With r2SCAN+rVV10, we obtain for the (111) face of rock-salt SnTe (terminated by half a layer of Sn, with Te beneath) a displacement of surface tin atoms away from the middle of the slab of -0.34 Å.

With r2SCAN, we obtain for the (101̄0) face of Ti₂TlC MAX phase (terminated by Tl (out of Ti₂Tl), with 2 Ti (out of Ti₂Tl) and 2 C beneath) a displacement of surface thallium atoms away from the middle of the slab of 0.13 Å.

With r2SCAN+U, we obtain for the (100) surface of CuNiFe4O8 (C2/m) (ending in half a plane of Fe2O2 over O) a displacement of surface iron atoms away from the middle of the slab of -0.61 Å and a displacement of surface oxygen atoms away from the middle of the slab of 0.14 Å.

With r2SCAN+rVV10, we obtain for the (101̄1) face of SrCd₂As₂ (P3̄m1, trigonal) (Cd-terminated, with As beneath) a displacement of surface cadmium atoms away from the middle of the slab of -0.50 Å.

With r2SCAN, we obtain for the (110) face of Fe₅Si₂B (I4/mcm, tetragonal) (terminated by half a layer of Fe₂Si₂, with 2 Fe beneath) a displacement of surface silicon atoms away from the middle of the slab of 0.03 Å and a displacement of surface iron atoms away from the middle of the slab of -0.42 Å.

With r2SCAN, we obtain for the (11̄0) face of LaBN₂ (P1̄, triclinic) (N-terminated, with B₂N beneath) a displacement of surface nitrogen atoms away from the middle of the slab of -0.29 Å.

With r2SCAN, we obtain for the (010) face of Ag₂PdIrF₈ (P1̄, triclinic) (Ag-terminated, with F beneath) a displacement of surface silver atoms away from the middle of the slab of -1.00 Å.

With r2SCAN, we obtain for the (100) face of YHfRu₂ (P4/mmm, tetragonal) (terminated by half a layer of YHf, with 2 Ru beneath) a displacement of surface yttrium atoms away from the middle of the slab of -0.07 Å and a displacement of surface hafnium atoms away from the middle of the slab of -0.28 Å.

With r2SCAN, we obtain for the (110) face of Sc₃MgO (Pm3̄m, cubic) (terminated by half a layer of Sc, with ScMgO beneath) a displacement of surface scandium atoms away from the middle of the slab of -0.04 Å.

With r2SCAN, we obtain for the (001) face of CeMnGe (P4/nmm, tetragonal) (Ce-terminated, with Ge beneath) a displacement of surface cerium atoms away from the middle of the slab of -0.11 Å.

Calculations on the (0001) surface of NbP (P-6m2) (ending in half a plane of P over Nb) with r2SCAN yield a displacement of surface phosphorus atoms away from the middle of the slab of -0.14 Å.

Calculations on the (100) face of Hg₃CdTe₄ (P4̄3m, cubic) (terminated by half a layer of Hg, with 2 Te beneath) with r2SCAN+rVV10 yield a displacement of surface mercury atoms away from the middle of the slab of -1.43 Å.

With r2SCAN, we obtain for the (101) face of YZn₃ (Pnma, orthorhombic) (YZn-terminated, with Zn beneath) a displacement of surface zinc atoms away from the middle of the slab of 0.01 Å and a displacement of surface yttrium atoms away from the middle of the slab of -0.19 Å.

With r2SCAN, we obtain for the (001) face of Nb₂(PO₄)₃ (C2/c, monoclinic) (NbO₂-terminated, with O beneath) a displacement of surface oxygen atoms away from the middle of the slab of -0.07 Å and a displacement of surface niobium atoms away from the middle of the slab of -0.60 Å.

Calculations on the (010) face of Sr₃Ge₂B₆O₁₆ (P1̄, triclinic) (Sr-terminated, with O beneath) with r2SCAN yield a displacement of surface strontium atoms away from the middle of the slab of -0.39 Å.

With r2SCAN+U, we obtain for the (010) face of CrSiF₆ (P1̄, triclinic) (F-terminated, with 2 F beneath) a displacement of surface fluorine atoms away from the middle of the slab of -0.04 Å.